Calculated properties

With MACE-MPA-0 (machine-learned potential), we obtain for TaTiCo3Al3 in #25 a cell volume V of 109.4 Å³ and a number of atoms in the cell of 8.
With BEEF-vdW, we obtain for W5Si3-type Cr5Si3 a unit cell volume (32 atoms) of 377.0 Å³.
Calculations on Cr2VO5 in #2 with r2SCAN+U yield a cell volume of 160.3 Å³, a number of formula units Z of 2 and a volume per atom of 10.02 Å³.
With SevenNet-l3i5 (machine-learned potential), we obtain for Ni3Si4 in R-3m a unit cell volume (hexagonal axes, 21 atoms) of 270.7 Å³.
With HSE06+D3(BJ), we obtain for In2SnGeTe6 in #157 a cell volume V of 308.0 Å³, a number of formula units Z of 1 and a volume per atom of 30.80 Å³.
Calculations on CsMgH2F in #123 with SOGGA yield a cell volume of 73.17 Å³, a number of formula units Z of 1 and a volume per atom of 14.63 Å³.
Calculations on Co2Al in P4/mmm with r2SCAN yield a volume of the conventional unit cell (6 atoms) of 68.16 Å³.
With HSE06, we obtain for AgAlS2 in Pna21 a volume of the unit cell of 343.8 Å³, a number of formula units Z of 4 and a volume per atom of 21.49 Å³.
With AM05, we obtain for rock-salt YAs in Fm-3m a cell volume V (8 atoms) of 190.2 Å³.
With PBEsol, we obtain for ordered Mg0.5Zn0.5Ga2O4 in #216 a unit cell volume of 584.0 Å³ and a number of atoms in the cell of 56.
Calculations on ordered Mg0.5Cd0.5S0.5Se0.5 in #156 with HSE06 yield a unit-cell volume (4 atoms) of 103.1 Å³ and a volume per atom of 25.78 Å³.
Calculations on Sb2Te3 (diantimony tritelluride) in #62 with PBE+D3(BJ) yield a cell volume of 631.1 Å³ and a number of atoms in the cell of 20.
Calculations on Na3Sc3C2Cl4 in #164 with r2SCAN yield a volume of the unit cell (12 atoms) of 209.4 Å³.
With PBEsol, we obtain for MnHgTe2 in #115 (remark: not the ground state) a cell volume V of 129.1 Å³, a number of atoms in the cell of 4 and a volume per atom of 32.28 Å³.
Calculations on BaInVF6 in P312 with HSE06 yield a unit-cell volume (Z = 1) of 183.2 Å³ and a volume per atom of 20.36 Å³.
Calculations on monoclinic Cu2SiS3 in Cc with r2SCAN yield a volume of the conventional unit cell of 418.1 Å³ and a number of atoms in the cell of 24.
Calculations on USbSe4 in #12 with r2SCAN yield a unit cell volume (Z = 2) of 372.4 Å³.
Calculations on PbLaO2Cl in #107 with r2SCAN yield a conventional cell volume of 210.7 Å³ and a number of atoms in the cell of 10.
Calculations on KGaTe2 in #122 with r2SCAN0 yield a unit cell volume (16 atoms) of 575.5 Å³.
With HSE06, we obtain for La2Mn2ThP2O4 in #139 a unit cell volume of 381.9 Å³ and a number of atoms in the cell of 22.
With r2SCAN, we obtain for Sc2NiSi2 in #127 a cell volume (Z = 2) of 158.8 Å³.
Calculations on Y4HfN5 in #87 with PBEsol yield a cell volume (20 atoms) of 270.9 Å³ and a volume per atom of 13.54 Å³.
With AM05, we obtain for ordered Mg0.2Cd0.4Zn0.4O in #8 a volume of the unit cell (20 atoms) of 271.8 Å³.
With r2SCAN+rVV10, we obtain for Ag12Zn11AuIn12Se36 in Cm a volume of the unit cell of 3717 Å³ and a number of atoms in the cell of 144.
Calculations on Lu2GeMoO8 in #82 with r2SCAN yield a volume of the unit cell (Z = 2) of 274.8 Å³.
With r2SCAN+D3(BJ), we obtain for AsTeCl in #12 a unit cell volume of 327.7 Å³ and a number of formula units Z of 4.
With optB86b-vdW, we obtain for sursassite (Mn2Al3Si3O11(OH)3) a unit cell volume of 459.0 Å³ and a number of atoms in the cell of 50.
Calculations on SnReS4 in #187 with PBE+D3(BJ) yield a cell volume V of 117.7 Å³ and a number of formula units Z of 1.
Calculations on AgPN2 in #122 with HSEsol yield a unit cell volume of 171.8 Å³ and a number of formula units Z of 4.
With optB86b-vdW, we obtain for B2 ScPt in Pm-3m a cell volume V of 35.18 Å³, a number of atoms in the cell of 2 and a volume per atom of 17.59 Å³.
Calculations on GePbCSn in #25 with PET-OMat-S (machine-learned potential) yield a cell volume (4 atoms) of 97.89 Å³ and a volume per atom of 24.47 Å³.
With PET-OMAD-S+D3(BJ) (machine-learned potential), we obtain for rock-salt LiCl in Fm-3m a volume of the unit cell of 123.6 Å³, a number of formula units Z of 4 and a volume per atom of 15.44 Å³.